Calculated properties

When C4H6N2O4 (space group P-1) is calculated with r²SCAN+rVV10, the electron effective mass along a direction 13° from [101] is 3.3 m_0, the electron effective mass along a direction 14° from [10−1] is 5.5 m_0 and the electron effective mass at 9° from the normal to the ac plane is 19 m_0.
When FrCa2Ta3O10 (space group P4/mmm) is calculated with r2SCAN, the CBM effective mass is 0.45 m_0.
When Y4SnTeSe2 (space group P2/m) is calculated with r²SCAN+rVV10, the plasma frequency is 3.68 eV, the Fermi-surface rms average of vF is 6.27 ×10⁵ m/s, the figure of merit ρ0λ is 23.8 ×10⁻¹⁶ Ω m², the smallest intraband plasma frequency is 3.47 eV, the ħω_p (max) is 3.94 eV and the ρλ product along the best axis is 21.7 ×10⁻¹⁶ Ω m².
When YZr3N4 (space group Pm-3m) is calculated with r2SCAN, the Y 4d electron count per atom (filled states) is 1.7, the occupied Y 4d band centre relative to EF is -4.42 eV, the Zr 4d electron count per atom (filled states) is 2.4, the occupied Zr 4d band centre relative to EF is -4.11 eV, the N 2p electron count per atom (filled states) is 4.1 and the occupied N 2p band centre relative to EF is -4.87 eV.
When VCoIr6 (space group P4/mmm) is calculated with r2SCAN, the zz component of the V electric-field-gradient tensor in its principal axis system is -0.41 ×10²¹ V/m², the V-site field-gradient asymmetry parameter is 0.00, the abs(CQ) for V is 0.521 MHz, the highest NQR transition frequency for V is 0.112 MHz and the Co-site field-gradient asymmetry parameter is 0.00.
We ran HSE06 on ordered Ba0.5Sr0.5O (space group P4/mmm) and found that its E_f is -2.61 eV/atom.
When CuIn2PS2 (space group I-4m2) is calculated with r2SCAN, the compression modulus is 71 GPa.
We ran GFN1-xTB (tight binding) on B3 beryllium selenide (biaxial ε∥ = +3%, (001) plane) and found that its volume is 17.7 A^3/atom.
We ran r²SCAN+rVV10 on C12H8Cl6O2 (space group P-1) and found that its Cl 3p electron count per atom (filled states) is 5.0 and its band center ε_3p − E_VBM of occupied Cl states is -3.02 eV.
We ran r2SCAN on Zn2In (space group Fd-3m) and found that its volume is 18.1 A^3/atom.
When C18H18O2S2 (space group P21/c) is calculated with r²SCAN+rVV10, the Bader volume averaged over C sites is 10.0 Å³, the Bader volume averaged over H sites is 6.5 Å³, the Bader volume averaged over O sites is 18.0 Å³ and the Bader volume averaged over S sites is 26.2 Å³.
We ran HSE06 + spin-orbit coupling on electrons in the conduction band of magnesium metaborate (space group C2/c) and found that its peak relaxation-time-normalized power factor at 300 K is 3.3 ×10¹⁰ W/(m K² s), its peak relaxation-time-normalized power factor at 600 K is 9.2 ×10¹⁰ W/(m K² s) and its peak relaxation-time-normalized power factor at 900 K is 17 ×10¹⁰ W/(m K² s).
When YHfSbO6 (space group P-31c) is calculated with r2SCAN, the Sb 5p electron count per atom (filled states) is 1.0, the band center ε_5p − E_VBM of occupied Sb states is -4.16 eV, the O 2p electron count per atom (filled states) is 5.0 and the band center ε_2p − E_VBM of occupied O states is -1.82 eV.
When 1L-PtSe2 on a PtTe electrode is calculated with r²SCAN+rVV10, the unrelaxed W_sep is 0.346 J m-2, the vertical separation dz at the interface is 3.279 angstrom, the contact work function is 4.779 eV and the VL shift on addition of the two-dimensional layer is 0.226 eV.
We ran PBEsol on ordered AgSn0.5Ge0.5Br3 (space group R3) and found that its calculated maximum gap around the Fermi energy is 1.814 eV and its calculated ε(lowest unoccupied) − ε(highest occupied) is 1.814 eV.
When amorphous AlSiOxNy (Al:Si = 50:50, O:N = 93:7) is calculated with r²SCAN+rVV10 (remark: a learned potential made the glass), the constant-volume specific heat (harmonic approximation, 100 K) is 0.240 J g⁻¹ K⁻¹, the constant-volume specific heat (harmonic approximation, 150 K) is 0.402 J g⁻¹ K⁻¹, the constant-volume specific heat (harmonic approximation, 200 K) is 0.543 J g⁻¹ K⁻¹, the constant-volume specific heat (harmonic approximation, 250 K) is 0.660 J g⁻¹ K⁻¹, the constant-volume specific heat (harmonic approximation, 300 K) is 0.756 J g⁻¹ K⁻¹ and the constant-volume specific heat (harmonic approximation, 400 K) is 0.897 J g⁻¹ K⁻¹.
When Ag(111) on WO3(001) (monoclinic tungsten trioxide structure) is calculated with r²SCAN+rVV10 (remark: this method failed a lab check: a work of adhesion's change between two substrates), the work of separation is 0.660 J m-2, the work of adhesion (lesser of the work of separation and twice the metal surface energy) is 0.661 J m-2 and the equilibrium wetting angle θeq is 118 degrees.
We ran r2SCAN on Hf2TaFe5B2 (space group P4/mbm) and found that its magnetic moment is 0.11 μ_B/atom.
When a (100)-oriented lanthanum oxide surface (space group Pbcn) is calculated with r2SCAN, the VBM depth below vacuum is 3.92 eV.
When CrHfNSe2 (space group R-3m) is calculated with r²SCAN+rVV10, the E_f is -1.35 eV/atom.
We ran r²SCAN + spin-orbit coupling on electrons in the conduction band of Li4UO5 (space group I4/m) (remark: The electrons are so heavy that they may hop rather than move in bands, which the calculation assumes) and found that its Seebeck coefficient α for a doping density of 1e+18/cm³ at 600 K is -852 uV/K, its Seebeck coefficient α for a doping density of 1e+19/cm³ at 600 K is -654 uV/K, its Seebeck coefficient α for a doping density of 1e+20/cm³ at 600 K is -455 uV/K and its Seebeck coefficient α for a doping density of 1e+21/cm³ at 600 K is -252 uV/K.
When Y3ScAg2 (space group P4/mmm) is calculated with r2SCAN, the largest on-site spin moment (sphere-integrated) is 0.75 μ_B.
We ran r2SCAN on K3Ho2ScO6 (space group C2/m) and found that its volume is 15.1 A^3/atom.
When amorphous C0.51Si0.4N0.09 (density 2.881 g/cm³) is calculated with r²SCAN+rVV10 (remark: a learned potential made the glass), the minimum thermal conductivity at 300 K (Cahill-Pohl model) is 1.7 W m⁻¹ K⁻¹, the Cahill–Pohl κ_min in the high-temperature limit is 2.7 W m⁻¹ K⁻¹, the P-wave velocity VP is 10.7 km s⁻¹ and the shear-wave velocity VS is 6.47 km s⁻¹.
We ran HSE06 on DyLuO2S (space group P3m1) (remark: 4f levels left out) and found that its calculated band gap Eg is 4.18 eV.
We ran PBEsol+DMFT on SrFeBi2O6 (space group R3) (under uniaxial strain of +2% in the [0001] direction) and found that its largest long-lived d-shell local moment in the paramagnetic state is 4.707 μ_B and its max. instantaneous d moment is 4.737 μ_B.
When electrons in the conduction band of zincblende gallium phosphide is calculated with HSE06 + spin-orbit coupling, the Seebeck coefficient α for a doping density of 1e+18/cm³ at 600 K is -615 uV/K, the Seebeck coefficient α for a doping density of 1e+19/cm³ at 600 K is -417 uV/K, the Seebeck coefficient α for a doping density of 1e+20/cm³ at 600 K is -226 uV/K and the Seebeck coefficient α for a doping density of 1e+21/cm³ at 600 K is -95 uV/K.
We ran SevenNet-0+D3(BJ) (machine-learned potential) on NaSbOCl4 (space group C2/m) and found that its Hill-averaged shear modulus GH is 11.78 GPa, its E_Hill is 30.33 GPa and its polycrystalline Poisson's ratio ν (Hill average) is 0.288.
When CrNbS5 (space group P21/m) is calculated with r²SCAN+rVV10, the ω_max is 526 1/cm, the DOS-weighted average phonon frequency ωav is 252 1/cm, the equivalent Debye temperature for the first phonon frequency moment is 484 K, the maximum phonon gap is 122 1/cm, the ZPE is 46.9 meV per atom and the specific heat capacity at constant volume cV (T = 298 K) is 0.499 J g⁻¹ K⁻¹.
We ran optB86b-vdW on LiGe2N3 (space group Cmc21) and found that its magnetic moment is 0.00 μ_B/atom.
We ran r2SCAN on CaIrSiN (space group P4/nmm) and found that its imaginary part of the dielectric constant due to interband transitions at 3 eV is 7.2 and its imaginary part of the dielectric constant due to interband transitions at 5 eV is 5.7.
When C2H6O6Zn (space group P21/c) is calculated with HSE06, the calculated band gap Eg is 6.53 eV.